First-principles data

1. Ag₂BeSnS₄ (silver beryllium tin sulfide) [I4̄2m, tetragonal], holes: r2SCAN with spin–orbit coupling (remark: The undoped crystal's own electrons and holes change the coefficient by 10 μV/K or more up to 10¹⁹ per cm³ at 900 K, and the second set's often at heavier doping and lower temperature too. Those values, of which some even have their sign reversed, hang on the gap, and on giving electrons and holes the same relaxation time. r2SCAN usually makes a gap too narrow. HSE06 gives these bands a gap of 1.45 eV) Seebeck coefficient at 900 K and a carrier concentration of 1e+18 cm⁻³ -44 μV K⁻¹, Seebeck coefficient at 900 K and a carrier concentration of 1e+19 cm⁻³ 536 μV K⁻¹, Seebeck coefficient at 900 K and a carrier concentration of 1e+20 cm⁻³ 375 μV K⁻¹, Seebeck coefficient at 900 K and a carrier concentration of 1e+21 cm⁻³ 187 μV K⁻¹
2. NdBi₂O₄I [P4/mmm, tetragonal], electrons as charge carriers: r2SCAN with spin–orbit coupling Seebeck coefficient at 900 K and a carrier concentration of 1e+18 cm⁻³ -480 μV K⁻¹, Seebeck coefficient at 900 K and a carrier concentration of 1e+19 cm⁻³ -286 μV K⁻¹, Seebeck coefficient at 900 K and a carrier concentration of 1e+20 cm⁻³ -115 μV K⁻¹
3. triclinic rubidium niobate, electrons as charge carriers: HSE06 with spin–orbit coupling (remark: The electrons are so heavy that they may hop rather than move in bands, which the calculation assumes) Seebeck coefficient at 900 K and a carrier concentration of 1e+18 cm⁻³ -780 μV K⁻¹, Seebeck coefficient at 900 K and a carrier concentration of 1e+19 cm⁻³ -581 μV K⁻¹, Seebeck coefficient at 900 K and a carrier concentration of 1e+20 cm⁻³ -383 μV K⁻¹, Seebeck coefficient at 900 K and a carrier concentration of 1e+21 cm⁻³ -186 μV K⁻¹
4. CaZrSi₂O₇ [C2, monoclinic], electrons as charge carriers: r2SCAN with spin–orbit coupling Seebeck coefficient at 900 K and a carrier concentration of 1e+18 cm⁻³ -806 μV K⁻¹, Seebeck coefficient at 900 K and a carrier concentration of 1e+19 cm⁻³ -608 μV K⁻¹, Seebeck coefficient at 900 K and a carrier concentration of 1e+20 cm⁻³ -410 μV K⁻¹, Seebeck coefficient at 900 K and a carrier concentration of 1e+21 cm⁻³ -214 μV K⁻¹
5. Mg₃ZnO₄ (magnesium zinc oxide) [Pmmm, orthorhombic], electrons as charge carriers: HSE06 with spin–orbit coupling Seebeck coefficient at 900 K and a carrier concentration of 1e+18 cm⁻³ -495 μV K⁻¹, Seebeck coefficient at 900 K and a carrier concentration of 1e+19 cm⁻³ -299 μV K⁻¹, Seebeck coefficient at 900 K and a carrier concentration of 1e+20 cm⁻³ -126 μV K⁻¹
6. lacroixite (NaAl(PO₄)F), holes: r2SCAN with spin–orbit coupling Seebeck coefficient at 900 K and a carrier concentration of 1e+18 cm⁻³ 810 μV K⁻¹, Seebeck coefficient at 900 K and a carrier concentration of 1e+19 cm⁻³ 612 μV K⁻¹, Seebeck coefficient at 900 K and a carrier concentration of 1e+20 cm⁻³ 414 μV K⁻¹, Seebeck coefficient at 900 K and a carrier concentration of 1e+21 cm⁻³ 219 μV K⁻¹
7. cubic indium arsenide [F4̄3m, cubic], electrons as charge carriers: r2SCAN with spin–orbit coupling (remark: The undoped crystal's own electrons and holes change the coefficient by 10 μV/K or more up to 10¹⁸ per cm³ at 600 K and up to 10¹⁸ at 900 K, and the second set's often at heavier doping and lower temperature too. Those values hang on the gap, and on giving electrons and holes the same relaxation time. r2SCAN usually makes a gap too narrow. HSE06 gives these bands a gap of 0.32 eV) Seebeck coefficient at 900 K and a carrier concentration of 1e+18 cm⁻³ -80 μV K⁻¹, Seebeck coefficient at 900 K and a carrier concentration of 1e+19 cm⁻³ -90 μV K⁻¹
8. Ba2Ti6O11N2 [Cm], electrons: r2SCAN with spin–orbit coupling Seebeck coefficient at 900 K and a carrier concentration of 1e+18 cm⁻³ -781 μV K⁻¹, Seebeck coefficient at 900 K and a carrier concentration of 1e+19 cm⁻³ -583 μV K⁻¹, Seebeck coefficient at 900 K and a carrier concentration of 1e+20 cm⁻³ -385 μV K⁻¹, Seebeck coefficient at 900 K and a carrier concentration of 1e+21 cm⁻³ -193 μV K⁻¹
9. SrCaTeSe [R3m, rhombohedral], holes: HSE06 with spin–orbit coupling Seebeck coefficient at 900 K and a carrier concentration of 1e+18 cm⁻³ 581 μV K⁻¹, Seebeck coefficient at 900 K and a carrier concentration of 1e+19 cm⁻³ 386 μV K⁻¹, Seebeck coefficient at 900 K and a carrier concentration of 1e+20 cm⁻³ 209 μV K⁻¹, Seebeck coefficient at 900 K and a carrier concentration of 1e+21 cm⁻³ 85 μV K⁻¹
10. CsAsF6 [R-3], electrons: r2SCAN with spin–orbit coupling Seebeck coefficient at 900 K and a carrier concentration of 1e+18 cm⁻³ -623 μV K⁻¹, Seebeck coefficient at 900 K and a carrier concentration of 1e+19 cm⁻³ -425 μV K⁻¹, Seebeck coefficient at 900 K and a carrier concentration of 1e+20 cm⁻³ -233 μV K⁻¹, Seebeck coefficient at 900 K and a carrier concentration of 1e+21 cm⁻³ -75 μV K⁻¹
11. rubidium hexafluorosilicate [Fm3̄m, cubic], electrons as charge carriers: HSE06 with spin–orbit coupling Seebeck coefficient at 900 K and a carrier concentration of 1e+18 cm⁻³ -556 μV K⁻¹, Seebeck coefficient at 900 K and a carrier concentration of 1e+19 cm⁻³ -358 μV K⁻¹, Seebeck coefficient at 900 K and a carrier concentration of 1e+20 cm⁻³ -173 μV K⁻¹
12. lithium tetrachlorogallate [P2₁/c, monoclinic], holes: r2SCAN with spin–orbit coupling (remark: The holes are so heavy that they may hop rather than move in bands, which the calculation assumes) Seebeck coefficient at 900 K and a carrier concentration of 1e+18 cm⁻³ 850 μV K⁻¹, Seebeck coefficient at 900 K and a carrier concentration of 1e+19 cm⁻³ 651 μV K⁻¹, Seebeck coefficient at 900 K and a carrier concentration of 1e+20 cm⁻³ 453 μV K⁻¹, Seebeck coefficient at 900 K and a carrier concentration of 1e+21 cm⁻³ 255 μV K⁻¹